Calculated properties

Crystal; Symmetry; Theory; Calculated gap of one spin [eV]
Sr3RhTiO7; I4mm; hybrid DFT (HSE06); 0.92
Ba4InPu3O12; Im-3m; hybrid DFT (HSE06); 5.36